{"formula": "tetragonal Sc3Pd2In", "sg": "P4/mmm, #123", "xc": "DFT-r2SCAN", "shear modulus [GPa]": 39.3, "Young's modulus (Y) [GPa]": 104, "Poisson ratio": 0.32, "mass density [g/cm3]": 6.59, "bulk modulus under hydrostatic loading [GPa]": 98.1, "A^U": 0.37}
{"formula": "hexagonal Zr3Ni2RuGa3", "sg": "P-62m, #189", "xc": "DFT-r2SCAN", "E_form [eV per atom]": -0.66}
{"formula": "Ta2O5", "sg": "Cmmm", "case": "+3% shear strain between [001] and [100]", "xc": "DFT-PBEsol", "lowest ω_opt(Γ) (< 0 if imaginary) [cm^-1]": 11.11, "orientationally averaged electronic relative permittivity εr,∞": 5.520, "n_avg (long-wavelength limit, mean over directions)": 2.349, "measured": "unstrained Ta2O5 (phase not stated): electronic permittivity 4.84 (from refractive index squared), refractive index 2.28 (at 400 nm)"}
{"formula": "tetragonal YRu4Si6", "sg": "I-42m, #121", "xc": "DFT-HSE06", "theoretical E_gap [eV]": 0.00}
{"formula": "orthorhombic MnRhSe2", "sg": "Pmm2, #25", "xc": "r2SCAN+rVV10", "shear modulus [GPa]": 15.9, "Young's modulus (Y) [GPa]": 41.4, "Poisson ratio": 0.30, "mass density [g/cm3]": 6.38, "bulk modulus under hydrostatic loading [GPa]": 33.3, "A^U": 2.2}
{"formula": "cubic CrIr3(110) slab", "sg": "Pm-3m, #221", "case": "top layer a half layer of Ir, then CrIr", "xc": "DFT-r2SCAN", "directionally averaged tensile surface stress [N/m]": 1.7}
{"formula": "alpha-Fe2O3", "sg": "R-3c", "xc": "r2SCAN+U", "mass density [g/cm3]": 5.23, "decomposition energy ΔEd (compound minus competing phases) [meV per atom]": -110, "measured": "density 5.24 g/cm³ (α, mineral)"}
{"formula": "tetragonal V3MnRu2", "sg": "P4/mmm, #123", "xc": "DFT-r2SCAN", "magnetization [T]": 0.14, "spin polarisation P(EF) [%]": 48}
{"formula": "monoclinic La8CoCu2", "sg": "C2/m, #12", "xc": "DFT-r2SCAN", "partial DOS of La 5d states at EF per eV and La atom": 0.92, "partial DOS of La 4f states at EF per eV and La atom": 0.11, "partial DOS of Co 3d states at EF per eV and Co atom": 0.45, "partial DOS of Cu 3d states at EF per eV and Cu atom": 0.086}
{"formula": "Hg2Zn4S3Se3", "sg": "P3m1", "case": "-2% uniaxial strain along [0001]", "xc": "DFT-PBEsol", "lowest ω_opt(Γ) (< 0 if imaginary) [cm^-1]": 20.08}
{"formula": "rhombohedral RhPd3As8", "sg": "R-3, #148", "case": "point defect Au_Pd, 1 of 6 replaced", "xc": "r2SCAN+D3(BJ)-ATM+SOC", "density of electronic states g(E) within roughly 0.4 eV on either side of the Fermi level [states/eV per atom]": 0.259}
{"formula": "trigonal CaSn2Se3", "sg": "P-3m1, #164", "xc": "DFT-HSE06", "theoretical E_gap [eV]": 0.66}
{"formula": "rhombohedral Y4Ru2Cu", "sg": "R-3m, #166", "xc": "DFT-r2SCAN", "bulk modulus [GPa]": 85}
{"formula": "tetragonal W2MnRh9", "sg": "P4/mmm, #123", "xc": "DFT-r2SCAN", "partial DOS of W 5d states at EF per eV and W atom": 0.29, "partial DOS of Mn 3d states at EF per eV and Mn atom": 0.29, "partial DOS of Rh 4d states at EF per eV and Rh atom": 0.56}
{"formula": "E-type europium pyrosilicate", "sg": "Pnma, #62", "xc": "DFT-r2SCAN", "net spin moment [μB/atom]": 1.09}
{"formula": "Hg2MoO4", "sg": "P2/c", "xc": "DFT-r2SCAN", "electronic dielectric constant": 6.13}